Simulation summary

- HfSiO4 (I41/amd), N on O's site next to P on Si's site: HSE06 (remark: N_O–P_Si(+6) may not be converged; the host may rearrange around N_O–P_Si(+6); shallow levels aren't counted) upper limit of the stable charge-state range 6 e
- zinc-blende Si₀.₅Ge₀.₅, P-vacancy pair (P_Si–V_Si), ordered mixed crystal: HSE06 (remark: P_Si–v_Si(+1) can rearrange into a lower defect; P_Si–v_Si can rearrange into a lower defect; shallow levels aren't counted) upper limit of the stable charge-state range 1 e